Crystal & Space group & Case & Method & Remark & Result \\
\hline
ErRh2Si2 & I4/mmm & (104) surface & DFT (r2SCAN) & - & surface energy γ 1.8 J/m^2 \\
PbSe$_{2}$ & #58 & - & r²SCAN shifted to the HSE06 gap with spin–orbit coupling & - & long-wavelength refractive index 3.82; ion-clamped dielectric constant 14.6; n(589 nm) 3.11; birefringence in the long-wavelength limit 1.587; 589 nm birefringence 1.232; direct-transition absorption onset at α = 1 × 10⁴ cm⁻¹ 0.55 eV \\
CeH2O6P2 & No. 164 & isolated sheet, 1 layer & r²SCAN+D3(BJ) & - & surface ionization energy 7.0 eV \\
MoO$_{6}$Sr$_{3}$ & #148 & - & DFT (r2SCAN) & - & average electron effective mass 2.00 m0 \\
Ta5Si3N & P63/mcm & - & DFT (r2SCAN) & - & imaginary part of the interband dielectric function at 0.5 eV 76; imaginary part of the interband dielectric function at 0.75 eV 51; imaginary part of the interband dielectric function at 1 eV 48; imaginary part of the interband dielectric function at 1.25 eV 37; imaginary part of the interband dielectric function at 1.5 eV 35; imaginary part of the interband dielectric function at 2 eV 24 \\
MgZn3S4 & Amm2 & - & DFT (r2SCAN) & - & crystallographic density D$_{x}$ 3.396 g cm⁻³; avg. NN distance r$_{NN}$ 2.334 Å; lattice parameter along the a axis 3.885 Å; length of lattice vector b 9.319 Å; lattice constant c 9.419 Å; mean bond length between the S site and its 4 nearest neighbours 2.367 Å \\
Th2CI3 & Ibam & - & DFT (r2SCAN) & - & formation energy -1.0 eV atom⁻¹ \\
B$_{2}$ReTi$_{2}$ & #127 & conduction electrons & r²SCAN with spin–orbit coupling & The undoped crystal's own electrons and holes change the coefficient by 10 μV/K or more up to 10²¹ per cm³ at 300 K, up to 10²¹ at 600 K and up to 10²¹ at 900 K, and the second set's often at heavier doping and lower temperature too. Those values, of which some even have their sign reversed, hang on the overlap, and on giving electrons and holes the same relaxation time. r2SCAN can close a real gap. HSE06 gives these bands no gap & Seebeck coefficient α for a doping density of 1e+18/cm³ at 900 K 11 μV K⁻¹; Seebeck coefficient α for a doping density of 1e+19/cm³ at 900 K 11 μV K⁻¹; Seebeck coefficient α for a doping density of 1e+20/cm³ at 900 K 10 μV K⁻¹; Seebeck coefficient α for a doping density of 1e+21/cm³ at 900 K 9 μV K⁻¹ \\
Ho$_{3}$NSe$_{3}$ & #15 & - & DFT (r2SCAN) & - & bulk modulus 69 GPa \\
SrAm3V4O16 & P-4m2 & - & DFT (r2SCAN) & - & DOS at E$_{F}$ 0.39 per eV per atom \\
Cs2KP & P63/mmc & - & r²SCAN+rVV10 & - & average electron effective mass 0.24 m0 \\
MnPd$_{9}$Pt$_{2}$ & #123 & - & DFT (r2SCAN) & - & manganese 3d density of states at the Fermi energy per eV per manganese atom 0.17; palladium 4d density of states at the Fermi energy per eV per palladium atom 1.07; platinum 5d density of states at the Fermi energy per eV per platinum atom 1.41 \\
AcAgKScSe$_{4}$ & #10 & - & DFT (r2SCAN) & - & mean nearest-neighbour (NN) distance of potassium for a coordination number of 6 3.267 Å; mean nearest-neighbour (NN) distance of silver for a coordination number of 6 2.983 Å \\
CaNb$_{2}$O$_{6}$ & #12 & hole carriers & r²SCAN with spin–orbit coupling & - & Seebeck coefficient α for a doping density of 1e+18/cm³ at 900 K 849 μV K⁻¹; Seebeck coefficient α for a doping density of 1e+19/cm³ at 900 K 650 μV K⁻¹; Seebeck coefficient α for a doping density of 1e+20/cm³ at 900 K 453 μV K⁻¹; Seebeck coefficient α for a doping density of 1e+21/cm³ at 900 K 262 μV K⁻¹ \\
NiO$_{6}$ScSr$_{3}$ & #15 & (001)-oriented surface, top layer half a layer of Ni, then O, from the bulk band edges & hybrid DFT (HSE06) & - & surface ionization energy 5.5 eV \\
cubic In$_{2}$S$_{4}$Zn & - & indium self-interstitial ($\mathrm{In_{i}}$) & hybrid DFT (HSE06) & - & trap level E$_{t}$ − E$_{v}$ (+2/+3) 1.44 eV; trap depth E$_{c}$ − E$_{t}$ (+2/+3) 0.92 eV; trap level E$_{t}$ − E$_{v}$ (+1/+2) 1.57 eV; trap depth E$_{c}$ − E$_{t}$ (+1/+2) 0.80 eV; trap level E$_{t}$ − E$_{v}$ (0/+1) 2.35 eV; trap depth E$_{c}$ − E$_{t}$ (0/+1) 0.01 eV \\